compound  space group  functional  molecular-field ordering temperature without the contribution of the 4f moments [K]  Weiss constant θ without 4f-electron moments [K]  magnon band width [meV]
Nd3FeGaS7  P63  r²SCAN  283  -288  37